Calculated properties

Compound & Space group & System & Method & Remark & Result \\
\hline
C₅H₄MnN₂O₅ & P2₁ & - & r2SCAN+rVV10 and HSE06 & signs depend on the cell's orientation & piezoelectric tensor component e34 -0.03 C m⁻²; piezoelectric tensor component e36 0.03 C m⁻² \\
pyrochlore La2Hf2O7 & Fd-3m & - & r2SCAN & - & electron Fröhlich parameter αe 6.60; hole Fröhlich coupling constant 2.95; binding energy E_pol of a hole polaron 207 meV; average longitudinal optical (LO) phonon energy 68 meV \\
As2 O1 Rb2 Sc2 & I4/mmm & - & r2SCAN+rVV10 & - & electron eff. mass (ab plane) 0.21 mₑ \\
Ga11 Ge6 O30 Sc1 & P1 & - & PBEsol & doubtful: the cell isn't fully relaxed & vL (polycrystal) 6.758 km/s; S-wave velocity of the polycrystalline material 3.392 km/s; elastic Debye temperature θD 506.0 K \\
Ca2TiVN4 & P4mm & double counting: following, bands: r2scan, kelvin: 600 & r2SCAN+DMFT at 600 K & - & proportion of states on the magnetic ions at the poorer edge of the DMFT band gap, defined as 0 if the gap is absent or set by a broad band 0.00 % \\
tetragonal AgGaS₂(101) covered by hexagonal Nb₃S₄(101̄0) & - & - & r2SCAN+rVV10 with HSE06 band edges & this method failed a lab check: a barrier's change between two metals on one substrate & n-SBH 1.29 eV; p-SBH 0.98 eV \\
Ag3 La1 Y1 & Cmcm & - & r2SCAN & - & hyperbolic bandwidth 0.00 eV; mean interband ε″ (800–2500 nm) 43 \\
CoPSe (cobalt phosphoselenide) & Pca2₁ & - & r2SCAN & - & effective hole mass parallel to b 0.51 mₑ; mh* along a 0.51 mₑ; hole effective mass along the c axis 0.65 mₑ \\
Pt5 Si1 & C2/m & - & r2SCAN & - & number of electrons in occupied 5d states per Pt atom 9.0; centroid of the occupied Pt 5d PDOS (EF = 0) -3.49 eV; number of electrons in occupied 3p states per Si atom 2.7; centroid of the occupied Si 3p PDOS (EF = 0) -5.60 eV \\
Mn1 S6 Te2 & C2/m & (101̄) surface plane, outermost layer a half-occupied layer of S, subsurface a half-occupied layer of Te, a half-occupied layer of S, a half-occupied layer of Mn, a half-occupied layer of S, a half-occupied layer of Te, a half-occupied layer of S and S, from the bulk band edges & r2SCAN+rVV10 & - & surface electron affinity 5.11 eV \\
Mg2 S2 Se1 Zn1 & Cmc2₁ & - & HSE06 & - & calculated energy band gap 3.81 eV \\
zinc-blende magnesium telluride & - & - & PET-OMat-S+D3(BJ) (machine-learned potential) & - & Tr(κL)/3 at room temperature 8.656 W/mK; orientation-averaged phonon thermal conductivity at room temperature for isotopically pure material 8.919 W/mK \\
Ca1 Ni1 Sn4 & Cmcm & - & r2SCAN & - & spectral reflectance R(λ) at 450 nm 63 %; spectral reflectance R(λ) at 550 nm 64 %; spectral reflectance R(λ) at 633 nm 66 %; spectral reflectance R(λ) at 650 nm 66 % \\
Sr2Rh3CuSb4 & P-4m2 & - & r2SCAN & - & CIE L* 72; a* coordinate in CIELAB color space 5; CIE 1976 b* coordinate 13; C* value in CIELAB color space 14 \\
LiAgGa2Te4 & I-4 & - & PBEsol & - & lowest zone-center optical phonon frequency (negative if imaginary) 35.86 cm^-1 \\
galena (lead sulfide) & Fm3̄m & Moᵢ, growth conditions most conducive to defect formation & r2SCAN+rVV10 with HSE06 band edges & further charges may be stable & ΔEf(q = +6) with the Fermi energy at the VBM 1.87 eV; ΔEf(q = +5) with the Fermi energy at the VBM 1.61 eV; ΔEf(q = +4) with the Fermi energy at the VBM 1.38 eV; ΔEf(q = +3) with the Fermi energy at the VBM 1.85 eV; ΔEf(q = +2) with the Fermi energy at the VBM 2.48 eV \\